Simulation summary

With DFT-r2SCAN, we obtain for CaY2Ag3 (P4/mmm) a ħω_p (intraband, unscreened) of 4.85 eV, a smallest principal value of unscreened ħω_p of 4.41 eV, a lowest plasmon frequency of 11.20 eV, a localized surface plasmon resonance quality factor −ε1/ε2 at 633 nm of 0.88, a solar absorptivity of the opaque material of 36 % and a VLT (10 nm film) of 56 %.

With DFT-r2SCAN, we obtain for Ni2Zn (P-3m1) a ħω_p (intraband, unscreened) of 3.42 eV, a smallest principal value of unscreened ħω_p of 3.36 eV, a lowest plasmon frequency of 14.41 eV, a localized surface plasmon resonance quality factor −ε1/ε2 at 633 nm of 0.43, a solar absorptivity of the opaque material of 37 % and a VLT (10 nm film) of 27 %.

Calculations on YFeRh4Ga2 (P4/mmm) with DFT-r2SCAN yield a ħω_p (intraband, unscreened) of 2.71 eV, a smallest principal value of unscreened ħω_p of 2.56 eV, a lowest plasmon frequency of 14.37 eV, a solar absorptivity of the opaque material of 46 %, a VLT (10 nm film) of 19 % and a width of the hyperbolic region of 0.00 eV.

With DFT-r2SCAN, we obtain for Rh3IrCu (P-1) a ħω_p (intraband, unscreened) of 4.01 eV, a smallest principal value of unscreened ħω_p of 3.42 eV, a localized surface plasmon resonance quality factor −ε1/ε2 at 633 nm of 0.98, a solar absorptivity of the opaque material of 20 %, a VLT (10 nm film) of 11 % and a width of the hyperbolic region of 0.00 eV.

Calculations on Sc5PtGa4 (P4/mmm) with DFT-r2SCAN yield a ħω_p (intraband, unscreened) of 3.37 eV, a smallest principal value of unscreened ħω_p of 2.34 eV, a lowest plasmon frequency of 13.93 eV, a localized surface plasmon resonance quality factor −ε1/ε2 at 633 nm of 0.11, a solar absorptivity of the opaque material of 41 % and a VLT (10 nm film) of 22 %.

Calculations on NbV5Mo2 (I4/mmm) with DFT-r2SCAN yield a ħω_p (intraband, unscreened) of 6.89 eV, a lowest plasmon frequency of 10.90 eV, a localized surface plasmon resonance quality factor −ε1/ε2 at 633 nm of 0.04, a solar absorptivity of the opaque material of 34 %, a VLT (10 nm film) of 17 % and a width of the hyperbolic region of 0.00 eV.

With DFT-r2SCAN, we obtain for PdInSn2 (P21/m) a ħω_p (intraband, unscreened) of 5.88 eV, a smallest principal value of unscreened ħω_p of 5.53 eV, a lowest plasmon frequency of 12.72 eV, a localized surface plasmon resonance quality factor −ε1/ε2 at 633 nm of 0.64, a solar absorptivity of the opaque material of 27 % and a VLT (10 nm film) of 15 %.

Calculations on simple cubic bismuth with r2SCAN+rVV10 yield a ħω_p (intraband, unscreened) of 11.56 eV, a lowest plasmon frequency of 5.23 eV, a localized surface plasmon resonance quality factor −ε1/ε2 at 633 nm of 17, a solar absorptivity of the opaque material of 2 %, a VLT (10 nm film) of 28 % and an average interband ε₂ between 800 and 2500 nm of 2.8.

Calculations on PdCu5 (Amm2) with DFT-r2SCAN yield a ħω_p (intraband, unscreened) of 7.01 eV, a smallest principal value of unscreened ħω_p of 6.76 eV, a localized surface plasmon resonance quality factor −ε1/ε2 at 633 nm of 0.78, a solar absorptivity of the opaque material of 27 %, a VLT (10 nm film) of 30 % and a width of the hyperbolic region of 0.00 eV.

Calculations on CaAg11Al (C2/m) with DFT-r2SCAN yield a ħω_p (intraband, unscreened) of 5.72 eV, a smallest principal value of unscreened ħω_p of 5.11 eV, a lowest plasmon frequency of 7.52 eV, a localized surface plasmon resonance quality factor −ε1/ε2 at 633 nm of 2.2, a solar absorptivity of the opaque material of 18 % and a VLT (10 nm film) of 40 %.

Calculations on HfNi3 (R-3m) with DFT-r2SCAN yield a ħω_p (intraband, unscreened) of 2.27 eV, a smallest principal value of unscreened ħω_p of 2.10 eV, a lowest plasmon frequency of 10.45 eV, a solar absorptivity of the opaque material of 41 %, a VLT (10 nm film) of 12 % and a width of the hyperbolic region of 0.00 eV.

Calculations on CaLaPtZn (Amm2) with DFT-r2SCAN yield a ħω_p (intraband, unscreened) of 3.13 eV, a smallest principal value of unscreened ħω_p of 3.00 eV, a lowest plasmon frequency of 11.58 eV, a localized surface plasmon resonance quality factor −ε1/ε2 at 633 nm of 0.76, a solar absorptivity of the opaque material of 38 % and a VLT (10 nm film) of 43 %.